{"formula": "barium yttrium vanadium oxide Ba2YVO6", "sg": "Fm-3m", "xc": "PBE+U", "total magnetic moment [μB per formula unit]": 0.00}
{"formula": "L11 PtCo", "xc": "DFT-PBE", "total magnetic moment [μB per formula unit]": 2.17}
{"formula": "Ni-Al-Ag-Cu compound Ni3AlAg2Cu9", "sg": "Cm", "xc": "DFT-r2SCAN", "remark": "another spin order may be lower", "total magnetic moment [μB per formula unit]": 0.89}
{"formula": "hafnium phosphide Hf7P4", "sg": "C2/m", "xc": "DFT-r2SCAN", "total magnetic moment [μB per formula unit]": 0.46}
{"formula": "copper chromium bromide CuCrBr4", "sg": "P2/m", "xc": "optB88-vdW", "remark": "another spin order may be lower", "total magnetic moment [μB per formula unit]": 2.99}
{"formula": "Mn-Fe-Pd-Ni compound MnFe2PdNi12", "sg": "R-3m", "xc": "DFT-r2SCAN", "remark": "another spin order may be lower", "total magnetic moment [μB per formula unit]": 18.68}
{"formula": "Cu2 F8 Sb1 Sr1", "sg": "P-1", "xc": "DFT-PBEsol", "remark": "another spin order may be lower", "total magnetic moment [μB per formula unit]": 1.00}
{"formula": "Rh-Co-Ni compound RhCo6Ni5", "sg": "P3m1", "xc": "optB88-vdW", "remark": "another spin order may be lower", "total magnetic moment [μB per formula unit]": 13.60}
{"formula": "LiY2Ru", "sg": "Amm2", "xc": "r2SCAN+rVV10", "total magnetic moment [μB per formula unit]": 0.00}
{"formula": "Li1 O6 Ta1 Te1", "sg": "R3", "xc": "DFT-r2SCAN", "total magnetic moment [μB per formula unit]": 0.00}
{"formula": "potassium platinum bromide K2PtBr4", "sg": "P4/mmm", "xc": "r2SCAN+rVV10", "total magnetic moment [μB per formula unit]": 0.00}
{"formula": "manganese ruthenium telluride MnRuTe", "sg": "F-43m", "xc": "DFT-r2SCAN", "total magnetic moment [μB per formula unit]": 3.08}
{"formula": "Ba-Sr-Pd compound Ba2SrPd2", "sg": "R-3", "xc": "DFT-r2SCAN", "total magnetic moment [μB per formula unit]": 0.00}
{"formula": "zirconium ruthenium aluminum carbide Zr3Ru12AlC4", "sg": "P4/mmm", "xc": "DFT-HSE06", "total magnetic moment [μB per formula unit]": 0.00}
{"formula": "copper cobalt tin sulfide Cu4CoSn2S7", "sg": "C2", "xc": "r2SCAN+rVV10", "remark": "not the ground state", "total magnetic moment [μB per formula unit]": 3.00}
{"formula": "scandium aluminum oxide ScAl3O6", "sg": "Cm", "xc": "DFT-r2SCAN", "total magnetic moment [μB per formula unit]": 0.00}
{"formula": "rhombohedral Ni3S2", "xc": "vdW-DF3-opt2", "total magnetic moment [μB per formula unit]": 0.00}
{"formula": "hafnium nitride Hf7N8", "sg": "R-3m", "xc": "r2SCAN+rVV10", "total magnetic moment [μB per formula unit]": 0.00}
{"formula": "Ba-Au-Sn compound BaAuSn", "sg": "P-62m", "xc": "DFT-PBE", "total magnetic moment [μB per formula unit]": 0.00}
{"formula": "thallium tantalum sulfide Tl3TaS4", "sg": "P-43m", "xc": "r2SCAN+rVV10", "total magnetic moment [μB per formula unit]": 0.00}
{"formula": "CaNiRhP2", "sg": "I-4m2", "xc": "DFT-r2SCAN", "total magnetic moment [μB per formula unit]": 0.00}
{"formula": "Co-Cu compound CoCu", "sg": "R-3m", "xc": "rev-vdW-DF2", "remark": "other calculations of this phase find no net moment", "total magnetic moment [μB per formula unit]": 1.53}
{"formula": "platinum thallium phosphide Pt3TlP", "sg": "P4mm", "xc": "DFT-PBEsol", "total magnetic moment [μB per formula unit]": 0.00}
{"formula": "Ge1 Sr2 Te1", "sg": "Cmcm", "xc": "DFT-r2SCAN", "total magnetic moment [μB per formula unit]": 0.00}
{"formula": "KMn2O3", "sg": "R-3m", "xc": "DFT-r2SCAN", "remark": "another spin order may be lower", "total magnetic moment [μB per formula unit]": 7.81}
{"formula": "Mn2Au2P", "sg": "Cccm", "xc": "DFT-PBE", "total magnetic moment [μB per formula unit]": 0.00}
{"formula": "D03 Fe3Si", "xc": "DFT (LDA)", "total magnetic moment [μB per formula unit]": 4.09}
{"formula": "Cr1 O8 Rb1 Se2", "sg": "P-3m1", "xc": "PBE+U", "total magnetic moment [μB per formula unit]": 0.00}
{"formula": "lanthanum nickel nitride LaNiN", "sg": "P42/mmc", "xc": "DFT-r2SCAN", "total magnetic moment [μB per formula unit]": 0.00}
{"formula": "sodium iron nickel oxide Na3Fe2NiO6", "sg": "C2/m", "xc": "DFT-r2SCAN", "remark": "other calculations of this phase find no net moment", "total magnetic moment [μB per formula unit]": 11.00}
{"formula": "ScCu2Si2", "sg": "I4/mmm", "xc": "DFT-r2SCAN", "total magnetic moment [μB per formula unit]": 0.00}
{"formula": "tin tantalum vanadium sulfide SnTaVS6", "sg": "P312", "xc": "DFT (LDA)", "remark": "another spin order may be lower", "total magnetic moment [μB per formula unit]": 0.81}